Our DFT code (r2SCAN) predicts that Si:Ga (N_Ga = 10^20 cm⁻³, T_growth = 950 °C) has a log10 of the holes per cm³ of 20.00, a log10 of the compensating charge per cm³ of 12.14, a log10 of the solubility per cm³ of 20.18 and a supersaturation of -0.0856 eV.

HSE06 defect energies in mass-action equilibrium gives GaSe (dopant: Cd, doping density: 10^18.05/cm³, growth: 900 °C at anion share 1) a log10 of the holes per cm³ of 16.42 and a log10 of the compensating charge per cm³ of 15.79.

HSE06 (33% exact exchange in cubic BN) defect energies in mass action gives BP (dopant: Be, doping density: 10^19.1/cm³, growth: 1100 °C at anion share 0.45) a log10 of the holes per cm³ of 18.87, a log10 of the compensating charge per cm³ of 14.24 and a supersaturation of 0.140 eV.

VASP (PBEsol with hybrid band edges) predicts that silicon grown at 850 °C under a hydrogen partial pressure of 10^−3.5 bar with aluminum and tin concentrations of 10^16 and 10^18.1 cm⁻³ respectively has a log10 of the holes per cm³ of 16.00, an acceptor level of 0.0327 eV, a log10 of the solubility per cm³ of 18.74 and a supersaturation of -0.389 eV.

Our DFT code (r2SCAN) predicts that GaSb (dopant: Be, doping density: 10^20.7/cm³, growth: 700 °C at anion share 0.85) has a log10 of the holes per cm³ of 20.70 and a log10 of the solubility per cm³ of 20.61.

VASP (PBEsol) gives a solid solution of 20 mol% AlP in GaP, Be-doped at a level of 10^17.25 cm⁻³, grown under hydrogen (10^−1 bar, 1000 °C, anion share 0.45) and thermally annealed at 550 °C a log10 of the holes per cm³ of 17.21, an acceptor level of 0.0476 eV, a log10 of the compensating charge per cm³ of 13.04 and a supersaturation of -1.25 eV.

VASP (PBEsol) predicts that diamond (C), doped with 10^20.7 cm⁻³ B, grown at 1700 °C has a log10 of the holes per cm³ of 20.70, a log10 of the solubility per cm³ of 20.32 and a supersaturation of 0.320 eV.

VASP (PBEsol with hybrid band edges) predicts that AlAs, doped with 10^19 cm⁻³ Cd, grown at 900 °C with anion share 0.85 has a log10 of the holes per cm³ of 18.08, a log10 of the solubility per cm³ of 18.79 and a supersaturation of 0.0785 eV.